Compound; Symmetry; Theory; States at the Fermi level [per eV per atom]
IrLaSr2O6; R-3; DFT-r2SCAN; 0.17
Ga5Ca3; Cmcm; DFT-r2SCAN; 0.24